formula, space group, method, result
BaO9Sn2Sr2Zr, P3m1, rigid-ion Morse (force field), cell volume V (15 atoms) 209.1 Å³; volume per atom 13.94 Å³
Y-Pt-Au compound YPt4Au8, I4/mmm, r2SCAN, cell volume V 478.7 Å³; number of atoms in the cell 26
CrI2, Immm, r2SCAN+rVV10, cell volume V (6 atoms) 231.7 Å³
DyAlO3, Pnma, SevenNet-0 (machine-learned potential), cell volume V (20 atoms) 208.6 Å³